DFT results

Q: What does r²SCAN+D3(BJ) give for BiS2 (bismuth disulfide) in C2/m (-1.6% uniaxial strain along [001])?
A: The mean atomic volume is 23.7 A^3/atom.

Task: estimate the DFT-r2SCAN result for Ti2BiS (titanium bismuth sulfide) in R3m.
Answer: real relative permittivity (n² − k²) at 633 nm -3.6 and imaginary part of the dielectric function at 633 nm 22

Task: estimate the DFT-r2SCAN result for Zr6RhIn2 in P-62m.
Answer: K0 108 GPa

Task: estimate the DFT-r2SCAN result for intermetallic Nb5Ru6In in P2/m.
Answer: zz component of the In electric-field-gradient tensor in its principal axis system -3.56 ×10²¹ V/m², indium electric field gradient (EFG) asymmetry parameter 0.53, magnitude of CQ(In) 66.4 MHz and highest-frequency In NQR line 10.8 MHz